Calculated properties

| formula | space group | method | result |
|---|---|---|---|
| TlCaVS4 | P21/m | r²SCAN + SOC | valence spin splitting 0.00 meV; valence spin splitting coefficient α 0.00 eV Å; conduction spin splitting 0.00 meV; conduction spin splitting coefficient α 0.00 eV Å |
| AcBr3 | P63/m | r²SCAN + SOC | valence spin splitting 0.00 meV; valence spin splitting coefficient α 0.00 eV Å; conduction spin splitting 0.00 meV; conduction spin splitting coefficient α 0.00 eV Å |
| Ag2PbGeS4 | Ama2 | r²SCAN + SOC | valence spin splitting 0.00 meV; conduction spin splitting 150 meV |
| Ca3N2 | Pbcn | r²SCAN + SOC | valence spin splitting 0.00 meV; valence spin splitting coefficient α 0.00 eV Å; conduction spin splitting 0.00 meV; conduction spin splitting coefficient α 0.00 eV Å |